DFT results

CdSn3O4 (P4mm) was studied in r2SCAN+rVV10, where its cell volume V equals 137.7 Å³, its number of formula units Z equals 1 and its volume per atom equals 17.21 Å³.

Within DFT-PBE, ScMn6Ga2Ge4 (P6/mmm) is found to have a cell volume V (13 atoms) of 183.8 Å³.

Within DFT (LDA), Sn3SiS6 (R3) is found to have a cell volume V (hexagonal axes) of 667.4 Å³ and a number of formula units Z of 3.

LiGaSi5As6 (P31m) was studied in DFT-r2SCAN, where its cell volume V (13 atoms) equals 299.0 Å³.

InB4P5 (Cm) was studied in PET-OMat-S (machine-learned potential), where its cell volume V (Z = 2) equals 277.7 Å³.

Pb3Si5Ge8 (Pmm2) was studied in PET-MAD-S 1.6 (machine-learned potential), where its cell volume V equals 399.9 Å³, its number of formula units Z equals 1 and its volume per atom equals 24.99 Å³.

Within DFT (LDA), TaFeAl10 (P312) is found to have a cell volume V (12 atoms) of 174.8 Å³.

Within rev-vdW-DF2, W2Mo2Se3Te5 (P3m1) is found to have a cell volume V of 282.1 Å³, a number of formula units Z of 1 and a volume per atom of 23.51 Å³.

Within DFT-r2SCAN, MgYCuAs2 (Cm) is found to have a cell volume V of 205.6 Å³ and a number of atoms in the cell of 10.

Within DFT-HSE06, Pt3ZnGa2 (P4/mmm) is found to have a cell volume V (Z = 1) of 87.87 Å³.

Ge3Hf3N8 (Pm) was studied in PET-OMat-S+D3(BJ) (machine-learned potential), where its cell volume V equals 200.8 Å³, its number of atoms in the cell equals 14 and its volume per atom equals 14.34 Å³.

Within DFT-r2SCAN, ScIrGa (Pnma) is found to have a cell volume V of 203.3 Å³ and a number of atoms in the cell of 12.

Within DFT-r2SCAN, Ra2ZrS4 (Pnma) is found to have a cell volume V (Z = 4) of 891.2 Å³ and a volume per atom of 31.83 Å³.

Within DFT-PBE, MnFe2 (Cmmm) is found to have a cell volume V (12 atoms) of 134.4 Å³ and a volume per atom of 11.20 Å³.

Within DFT-PBEsol, Ni6SiSb (P4/mmm) is found to have a cell volume V of 91.28 Å³ and a number of atoms in the cell of 8.

RuIr2TaO8 (Cmm2) was studied in DFT-PBEsol, where its cell volume V equals 261.4 Å³, its number of formula units Z equals 2 and its volume per atom equals 10.89 Å³.